Calculations on BaSr2Al3Si3H3 (R3) with DFT-LDA (remark: doubtful) yield a direction-averaged optical dielectric constant of 14.88 and an isotropically averaged refractive index n(λ → ∞) of 3.858.
Experiment gives SrTiO3 (Pm-3m) an electronic permittivity of 6.1 (refractive index squared) and a refractive index of 2.49. Experiment gives SrTiO3 (phase not stated) a size of the birefringence of 0.0024 (single crystal, fully 18O-substituted, approximate low-temperature maximum, under 1.40 kV/cm along [110], rotating analyzer). Calculations on strontium titanate (R3m, no. 160) with DFT (PBEsol) yield a direction-averaged optical dielectric constant of 6.238, an isotropically averaged refractive index n(λ → ∞) of 2.498 and a Δn (ne − no) of -0.018.
Calculations on titanium orthosilicate (Cmmm, no. 65) with DFT (PBE) (remark: doubtful) yield a direction-averaged optical dielectric constant of 5.824 and an isotropically averaged refractive index n(λ → ∞) of 2.413.
With DFT (PBEsol), we obtain for HgMg2S3 (P3m1, no. 156) (remark: doubtful) a direction-averaged optical dielectric constant of 5.704, a mean linear thermal expansivity at 300 K of 2.648 ppm/°C and an isotropically averaged refractive index n(λ → ∞) of 2.388.
Experimentally, unstrained TiO2 (rutile, P42/mnm) has an electronic permittivity of 7.37 (weighted mean over directions) and a refractive index of 2.71 (pigment). With DFT (PBEsol), we obtain for rutile titanium dioxide (+2% uniaxial strain along [100]) a direction-averaged optical dielectric constant of 7.941 and an isotropically averaged refractive index n(λ → ∞) of 2.818.
With DFT (PBEsol), we obtain for AgTaO3 (R-3c) (-1.5% uniaxial strain along [0001]) a direction-averaged optical dielectric constant of 6.995 and an isotropically averaged refractive index n(λ → ∞) of 2.645.
With DFT (PBE), we obtain for ordered Cs0.25Li0.75F (Pm-3m, no. 221) a direction-averaged optical dielectric constant of 2.138, an isotropically averaged refractive index n(λ → ∞) of 1.462 and a Δn (ne − no) of 0.000.
Calculations on PbSi5N8 (R-3m, no. 166) (+4.5% biaxial strain in the (0001) plane, other dimensions held) with DFT (PBEsol) (remark: doubtful) yield a direction-averaged optical dielectric constant of 6.902.
Calculations on Ga2AlP2Sb (Cm, no. 8) with DFT (PBEsol) (remark: doubtful) yield a direction-averaged optical dielectric constant of 11.92, a directionally averaged lattice thermal conductivity κL at 300 K of 20.28 W/mK, a mean phonon thermal conductivity κph at 300 K, excluding phonon-isotope scattering of 20.67 W/mK and an isotropically averaged refractive index n(λ → ∞) of 3.452.
As measured, CdTe (F-43m) has an electronic permittivity of 7.25 (zincblende) and a refractive index of 2.74 (at 1550 nm). Calculations on zinc-blende cadmium telluride (F-43m, no. 216) with DFT (PBEsol) (remark: doubtful) yield a direction-averaged optical dielectric constant of 9.679 and an isotropically averaged refractive index n(λ → ∞) of 3.111.
With DFT (PBEsol), we obtain for PbZnSe2 (P-4m2, no. 115) (remark: doubtful) a direction-averaged optical dielectric constant of 9.205 and an isotropically averaged refractive index n(λ → ∞) of 3.034.
Calculations on ordered LiI0.75Cl0.25 (Pm-3m, no. 221) with DFT (PBEsol) yield a direction-averaged optical dielectric constant of 3.983, an isotropically averaged refractive index n(λ → ∞) of 1.996 and a Δn (ne − no) of 0.000.
When HfO2 (phase not stated) is measured, the electronic permittivity is 4 (from refractive index squared). With DFT (PBEsol), we obtain for HfO2 (P42/nmc) a direction-averaged optical dielectric constant of 5.133.
With DFT-LDA, we obtain for Ba2PCl (R-3m, no. 166) (+4.5% uniaxial strain along [1-100], other dimensions held) (remark: doubtful) a direction-averaged optical dielectric constant of 6.180 and an isotropically averaged refractive index n(λ → ∞) of 2.486.
With DFT (PBEsol), we obtain for BaCd3F8 (Pm-3m, no. 221) a direction-averaged optical dielectric constant of 2.779, an isotropically averaged refractive index n(λ → ∞) of 1.667 and a Δn (ne − no) of 0.000.
With DFT-LDA, we obtain for CdGeN2 (R-3m) (remark: doubtful) a direction-averaged optical dielectric constant of 9.874 and an isotropically averaged refractive index n(λ → ∞) of 3.142.